1. Te2Cl in Pnma, #62: r²SCAN total magnetic moment 0.00 μB per formula unit
2. Co2SrNaF7 in Imma, #74: r²SCAN total magnetic moment 0.00 μB per formula unit
3. Cu2Sr2Br in P-6m2, #187: r²SCAN total magnetic moment 0.00 μB per formula unit
4. Sc2MgO4 in Cmc21, #36: GGA-PBE total magnetic moment 0.00 μB per formula unit